First-principles data

cubic Ag3PO4 (P-43m); MS0; volume of the conventional unit cell: 115.9 Å³; number of formula units Z: 1